r²SCAN with HSE06 band edges run on β-TeO3, Nb atom occupying a Te lattice site (NbTe) finished: E_ZPL (electron capture, initial charge 0) = 1.75 eV, Franck-Condon shift d_FC for capture of an electron by a center of charge 0 = 1.06 eV, mean phonon energy ħω for electron capture at q = 0 = 56 meV, lower limit on the Huang–Rhys factor for electron capture by a center of charge 0 = 19.0, classical barrier for nonradiative electron capture in the 0 charge state = 0.11 eV, emission peak energy for radiative electron capture in charge state 0 = 0.69 eV
r²SCAN+rVV10 with HSE06 band edges run on monoclinic ordered CdSnAs0.5P1.5 [C2], O atom occupying a P lattice site (OP), 2b (0, 0.75, 0.5) (remark: further charges may be stable) finished: 0–0 transition energy for hole capture starting from charge state -1 = 0.67 eV, structural relaxation energy after a defect of charge -1 captures a hole = 0.26 eV, average phonon energy ⟨ħω⟩ for hole trapping at a defect of charge -1 = 20 meV, classical hole capture barrier (q = -1) = 0.16 eV, vertical emission energy for radiative hole capture by the -1 state = 0.41 eV, luminescence band width at 300 K for capture of a hole by the defect with charge -1 = 0.28 eV
r²SCAN with HSE06 band edges run on tetragonal CaMg3SiN4 [I41/a], Mg vacancy defect (VMg), 16f (0.02, 0.09, 0.06) finished: E_ZPL (electron capture, initial charge -1) = 2.28 eV, Franck-Condon shift d_FC for capture of an electron by a center of charge -1 = 0.67 eV, mean phonon energy ħω for electron capture at q = -1 = 67 meV, lower limit on the Huang–Rhys factor for electron capture by a center of charge -1 = 10.0, classical barrier for nonradiative electron capture in the -1 charge state = 0.96 eV, emission peak energy for radiative electron capture in charge state -1 = 1.60 eV
r²SCAN with HSE06 band edges run on hexagonal La3AgSiSe7 [P63], Si vacancy defect (VSi) finished: 0–0 transition energy for hole capture starting from charge state -1 = 1.37 eV, structural relaxation energy after a defect of charge -1 captures a hole = 0.97 eV, average phonon energy ⟨ħω⟩ for hole trapping at a defect of charge -1 = 6 meV, lower bound on the electron–phonon coupling strength (Huang–Rhys S) for hole capture at defect charge -1 = 175.3, classical hole capture barrier (q = -1) = 0.04 eV
r²SCAN+rVV10 with HSE06 band edges run on monoclinic InAlTe3 [Cc], Si atom occupying an Al lattice site (SiAl) finished: 0–0 transition energy for hole capture starting from charge state 0 = 1.16 eV, structural relaxation energy after a defect of charge 0 captures a hole = 0.41 eV, average phonon energy ⟨ħω⟩ for hole trapping at a defect of charge 0 = 15 meV, lower bound on the electron–phonon coupling strength (Huang–Rhys S) for hole capture at defect charge 0 = 28.1, classical hole capture barrier (q = 0) = 0.34 eV, vertical emission energy for radiative hole capture by the 0 state = 0.75 eV
r²SCAN+rVV10 with HSE06 band edges run on monoclinic GeSiS3 [P21/c], vanadium atom occupying a Ge lattice site (remark: further charges may be stable) finished: E_ZPL (electron capture, initial charge +1) = 2.10 eV, Franck-Condon shift d_FC for capture of an electron by a center of charge +1 = 0.48 eV, mean phonon energy ħω for electron capture at q = +1 = 37 meV, lower limit on the Huang–Rhys factor for electron capture by a center of charge +1 = 13.0, classical barrier for nonradiative electron capture in the +1 charge state = 1.38 eV, emission peak energy for radiative electron capture in charge state +1 = 1.62 eV
r²SCAN with HSE06 band edges run on cubic ordered ZnSe0.875S0.125 [F-43m], F atom occupying a Se lattice site (FSe), at (x, y, z) = (0.5, 0.25, 0.25), Wyckoff 24g finished: 0–0 transition energy for hole capture starting from charge state -1 = 1.56 eV, structural relaxation energy after a defect of charge -1 captures a hole = 0.68 eV, average phonon energy ⟨ħω⟩ for hole trapping at a defect of charge -1 = 21 meV, lower bound on the electron–phonon coupling strength (Huang–Rhys S) for hole capture at defect charge -1 = 32.7, classical hole capture barrier (q = -1) = 0.28 eV, vertical emission energy for radiative hole capture by the -1 state = 0.88 eV
r²SCAN with HSE06 band edges run on monoclinic Y2Mo4O15 [P21/c], C atom occupying an O lattice site (CO), Wyckoff 4e, x = 0.26, y = 0.64, z = 0.38 (remark: further charges may be stable) finished: E_ZPL (electron capture, initial charge +4) = 2.43 eV, Franck-Condon shift d_FC for capture of an electron by a center of charge +4 = 0.90 eV, emission peak energy for radiative electron capture in charge state +4 = 1.54 eV, 300 K emission peak width (FWHM) for capture of a CBM electron by the +4 charge state = 0.56 eV
r²SCAN with HSE06 band edges run on BaPd(SO4)2 [C2/m], F on O's site, site 4i at 0.36 0 0.03 finished: 0–0 transition energy for hole capture starting from charge state 0 = 2.16 eV, structural relaxation energy after a defect of charge 0 captures a hole = 0.76 eV, average phonon energy ⟨ħω⟩ for hole trapping at a defect of charge 0 = 70 meV, lower bound on the electron–phonon coupling strength (Huang–Rhys S) for hole capture at defect charge 0 = 10.9, classical hole capture barrier (q = 0) = 0.64 eV, vertical emission energy for radiative hole capture by the 0 state = 1.40 eV
HSE06 run on zinc-blende GaP [F-43m], native Ga interstitial (Ga_i) (remark: further charges may be stable) finished: E_ZPL (electron capture, initial charge +2) = 1.56 eV, Franck-Condon shift d_FC for capture of an electron by a center of charge +2 = 0.11 eV, mean phonon energy ħω for electron capture at q = +2 = 34 meV, lower limit on the Huang–Rhys factor for electron capture by a center of charge +2 = 3.2, classical barrier for nonradiative electron capture in the +2 charge state = 4.93 eV, emission peak energy for radiative electron capture in charge state +2 = 1.45 eV
r²SCAN+rVV10 with HSE06 band edges run on tetragonal ordered Mg0.5Hg0.25Zn0.25Se [I-42m], Li atom occupying a Hg lattice site (LiHg) (remark: further charges may be stable) finished: E_ZPL (electron capture, initial charge 0) = 1.73 eV, Franck-Condon shift d_FC for capture of an electron by a center of charge 0 = 0.62 eV, mean phonon energy ħω for electron capture at q = 0 = 24 meV, lower limit on the Huang–Rhys factor for electron capture by a center of charge 0 = 26.0, classical barrier for nonradiative electron capture in the 0 charge state = 0.50 eV, emission peak energy for radiative electron capture in charge state 0 = 1.11 eV
r²SCAN with HSE06 band edges run on orthorhombic Mg2GeS4 [Pnma], Al atom occupying a Ge lattice site (AlGe) finished: E_ZPL (electron capture, initial charge 0) = 2.76 eV, Franck-Condon shift d_FC for capture of an electron by a center of charge 0 = 0.61 eV, mean phonon energy ħω for electron capture at q = 0 = 35 meV, lower limit on the Huang–Rhys factor for electron capture by a center of charge 0 = 17.2, classical barrier for nonradiative electron capture in the 0 charge state = 1.90 eV, emission peak energy for radiative electron capture in charge state 0 = 2.15 eV
DD-RSH-CAM run on cubic ordered Mg0.75Cd0.25Te [P-43m], Cd on the Te site (CdTe) (remark: further charges may be stable) finished: 0–0 transition energy for hole capture starting from charge state +1 = 1.93 eV, structural relaxation energy after a defect of charge +1 captures a hole = 0.75 eV, vertical emission energy for radiative hole capture by the +1 state = 1.18 eV, luminescence band width at 300 K for capture of a hole by the defect with charge +1 = 0.47 eV
r²SCAN+rVV10 with HSE06 band edges run on orthorhombic Sr2MgBiSb [Cmc21], Sb vacancy defect (VSb) finished: E_ZPL (electron capture, initial charge +2) = 0.86 eV, Franck-Condon shift d_FC for capture of an electron by a center of charge +2 = 0.26 eV, mean phonon energy ħω for electron capture at q = +2 = 16 meV, lower limit on the Huang–Rhys factor for electron capture by a center of charge +2 = 16.3, classical barrier for nonradiative electron capture in the +2 charge state = 0.34 eV, emission peak energy for radiative electron capture in charge state +2 = 0.60 eV
r²SCAN with HSE06 band edges run on Na3Ag3W2O6F6 [R-3], Na vacancy, site 3a at 0 0 0 (remark: further charges may be stable) finished: E_ZPL (electron capture, initial charge 0) = 2.86 eV, Franck-Condon shift d_FC for capture of an electron by a center of charge 0 = 0.68 eV, mean phonon energy ħω for electron capture at q = 0 = 63 meV, classical barrier for nonradiative electron capture in the 0 charge state = 1.74 eV, emission peak energy for radiative electron capture in charge state 0 = 2.18 eV, 300 K emission peak width (FWHM) for capture of a CBM electron by the 0 charge state = 0.53 eV
r²SCAN with HSE06 band edges run on rhombohedral BaMg(CO3)2 [R-3c], Ba vacancy defect (VBa) (remark: further charges may be stable) finished: E_ZPL (electron capture, initial charge -1) = 4.15 eV, Franck-Condon shift d_FC for capture of an electron by a center of charge -1 = 1.45 eV, mean phonon energy ħω for electron capture at q = -1 = 87 meV, classical barrier for nonradiative electron capture in the -1 charge state = 1.26 eV, emission peak energy for radiative electron capture in charge state -1 = 2.70 eV, 300 K emission peak width (FWHM) for capture of a CBM electron by the -1 charge state = 0.87 eV
DD-RSH-CAM run on cubic ordered In0.25Al0.75P [P-43m], Mg atom occupying an In lattice site (MgIn) finished: E_ZPL (electron capture, initial charge 0) = 2.31 eV, Franck-Condon shift d_FC for capture of an electron by a center of charge 0 = 0.37 eV, mean phonon energy ħω for electron capture at q = 0 = 38 meV, lower limit on the Huang–Rhys factor for electron capture by a center of charge 0 = 9.9, classical barrier for nonradiative electron capture in the 0 charge state = 2.52 eV, emission peak energy for radiative electron capture in charge state 0 = 1.94 eV
r²SCAN with HSE06 band edges run on monoclinic InTa(PO4)2(SO4) [Cc], Sn atom occupying an In lattice site (SnIn) finished: 0–0 transition energy for hole capture starting from charge state 0 = 3.59 eV, structural relaxation energy after a defect of charge 0 captures a hole = 1.06 eV, average phonon energy ⟨ħω⟩ for hole trapping at a defect of charge 0 = 111 meV, lower bound on the electron–phonon coupling strength (Huang–Rhys S) for hole capture at defect charge 0 = 9.6, classical hole capture barrier (q = 0) = 1.50 eV, vertical emission energy for radiative hole capture by the 0 state = 2.52 eV
r²SCAN with HSE06 band edges run on orthorhombic perovskite PbZrO3 [Pbam], Bi atom occupying a Pb lattice site (BiPb), 4h site at (0.19, 0.12, 0.5) finished: 0–0 transition energy for hole capture starting from charge state -3 = 3.22 eV, structural relaxation energy after a defect of charge -3 captures a hole = 0.79 eV, average phonon energy ⟨ħω⟩ for hole trapping at a defect of charge -3 = 45 meV, lower bound on the electron–phonon coupling strength (Huang–Rhys S) for hole capture at defect charge -3 = 17.6, classical hole capture barrier (q = -3) = 1.86 eV, vertical emission energy for radiative hole capture by the -3 state = 2.42 eV
r²SCAN with HSE06 band edges run on rhombohedral Sr6CaZr(BO3)6 [R-3], Ho atom occupying a Ca lattice site (HoCa) (remark: further charges may be stable) finished: 0–0 transition energy for hole capture starting from charge state 0 = 4.57 eV, structural relaxation energy after a defect of charge 0 captures a hole = 1.27 eV, average phonon energy ⟨ħω⟩ for hole trapping at a defect of charge 0 = 81 meV, lower bound on the electron–phonon coupling strength (Huang–Rhys S) for hole capture at defect charge 0 = 15.6, classical hole capture barrier (q = 0) = 2.15 eV, vertical emission energy for radiative hole capture by the 0 state = 3.30 eV
r²SCAN with HSE06 band edges run on beta-SrCN2 [R-3m], S atom occupying a N lattice site (SN) finished: 0–0 transition energy for hole capture starting from charge state -1 = 2.34 eV, structural relaxation energy after a defect of charge -1 captures a hole = 1.50 eV, vertical emission energy for radiative hole capture by the -1 state = 0.84 eV, luminescence band width at 300 K for capture of a hole by the defect with charge -1 = 0.67 eV
r²SCAN+rVV10 with HSE06 band edges run on monoclinic LiAl(NH2)4 [P21/c], Li vacancy defect (VLi) (remark: further charges may be stable) finished: E_ZPL (electron capture, initial charge 0) = 2.81 eV, Franck-Condon shift d_FC for capture of an electron by a center of charge 0 = 1.11 eV, mean phonon energy ħω for electron capture at q = 0 = 90 meV, lower limit on the Huang–Rhys factor for electron capture by a center of charge 0 = 12.4, classical barrier for nonradiative electron capture in the 0 charge state = 0.65 eV, emission peak energy for radiative electron capture in charge state 0 = 1.70 eV
r²SCAN+rVV10 with HSE06 band edges run on orthorhombic RbI3 [Pnma], Se atom occupying an I lattice site (SeI), Wyckoff 4c, x = 0.13, y = 0.25, z = 0.54 finished: E_ZPL (electron capture, initial charge 0) = 1.53 eV, Franck-Condon shift d_FC for capture of an electron by a center of charge 0 = 0.65 eV, mean phonon energy ħω for electron capture at q = 0 = 11 meV, lower limit on the Huang–Rhys factor for electron capture by a center of charge 0 = 59.9, classical barrier for nonradiative electron capture in the 0 charge state = 0.30 eV, emission peak energy for radiative electron capture in charge state 0 = 0.89 eV
r²SCAN with HSE06 band edges run on orthorhombic ZnSnAsP [I212121], P vacancy defect (VP) (remark: further charges may be stable) finished: 0–0 transition energy for hole capture starting from charge state -1 = 0.70 eV, structural relaxation energy after a defect of charge -1 captures a hole = 0.15 eV, average phonon energy ⟨ħω⟩ for hole trapping at a defect of charge -1 = 17 meV, lower bound on the electron–phonon coupling strength (Huang–Rhys S) for hole capture at defect charge -1 = 8.7, classical hole capture barrier (q = -1) = 0.52 eV, vertical emission energy for radiative hole capture by the -1 state = 0.55 eV
DD-RSH-CAM run on h-BN, interstitial Si atom (Si_i) finished: E_ZPL (electron capture, initial charge +1) = 3.42 eV, Franck-Condon shift d_FC for capture of an electron by a center of charge +1 = 1.57 eV, emission peak energy for radiative electron capture in charge state +1 = 1.85 eV, 300 K emission peak width (FWHM) for capture of a CBM electron by the +1 charge state = 0.79 eV
r²SCAN with HSE06 band edges run on CuPt-ordered Ga2AsP [R3m], As vacancy (remark: further charges may be stable) finished: E_ZPL (electron capture, initial charge 0) = 1.07 eV, Franck-Condon shift d_FC for capture of an electron by a center of charge 0 = 0.25 eV, mean phonon energy ħω for electron capture at q = 0 = 23 meV, classical barrier for nonradiative electron capture in the 0 charge state = 0.66 eV, emission peak energy for radiative electron capture in charge state 0 = 0.81 eV, 300 K emission peak width (FWHM) for capture of a CBM electron by the 0 charge state = 0.28 eV
r²SCAN with HSE06 band edges run on chalcopyrite BeGeAs2, Be vacancy defect (VBe) (remark: further charges may be stable) finished: E_ZPL (electron capture, initial charge -1) = 0.70 eV, Franck-Condon shift d_FC for capture of an electron by a center of charge -1 = 0.19 eV, mean phonon energy ħω for electron capture at q = -1 = 34 meV, lower limit on the Huang–Rhys factor for electron capture by a center of charge -1 = 5.5, classical barrier for nonradiative electron capture in the -1 charge state = 0.35 eV, emission peak energy for radiative electron capture in charge state -1 = 0.52 eV
HSE06 run on powellite (CaMoO4), Mn atom occupying a Mo lattice site (MnMo) (remark: further charges may be stable) finished: E_ZPL (electron capture, initial charge 0) = 2.89 eV, Franck-Condon shift d_FC for capture of an electron by a center of charge 0 = 1.05 eV, mean phonon energy ħω for electron capture at q = 0 = 87 meV, lower limit on the Huang–Rhys factor for electron capture by a center of charge 0 = 12.1, classical barrier for nonradiative electron capture in the 0 charge state = 0.80 eV, emission peak energy for radiative electron capture in charge state 0 = 1.84 eV
r²SCAN with HSE06 band edges run on Suzuki phase Na6CdCl8, Ag atom occupying a Cd lattice site (AgCd) (remark: further charges may be stable) finished: E_ZPL (electron capture, initial charge 0) = 3.32 eV
r²SCAN with HSE06 band edges run on titanite-type CaAlTaO5, F atom occupying an O lattice site (FO), Wyckoff 4e, x = 0, y = 0.07, z = 0.25 (remark: further charges may be stable) finished: 0–0 transition energy for hole capture starting from charge state 0 = 4.72 eV, structural relaxation energy after a defect of charge 0 captures a hole = 1.19 eV, average phonon energy ⟨ħω⟩ for hole trapping at a defect of charge 0 = 80 meV, classical hole capture barrier (q = 0) = 2.63 eV, vertical emission energy for radiative hole capture by the 0 state = 3.54 eV, luminescence band width at 300 K for capture of a hole by the defect with charge 0 = 0.76 eV
r²SCAN with HSE06 band edges run on monoclinic ordered CaSe0.2S0.8 [C2/m], Mn atom occupying a Ca lattice site (MnCa), 4i position, fractional coordinates 0.4, 0, 0.6 finished: E_ZPL (electron capture, initial charge +1) = 2.64 eV
r²SCAN with HSE06 band edges run on ZnSnP14 [Pnma], O on P's site, site 8d at 0.14 0.05 0.12 finished: 0–0 transition energy for hole capture starting from charge state -1 = 1.06 eV, structural relaxation energy after a defect of charge -1 captures a hole = 0.54 eV, average phonon energy ⟨ħω⟩ for hole trapping at a defect of charge -1 = 16 meV, lower bound on the electron–phonon coupling strength (Huang–Rhys S) for hole capture at defect charge -1 = 32.7, classical hole capture barrier (q = -1) = 0.13 eV, vertical emission energy for radiative hole capture by the -1 state = 0.52 eV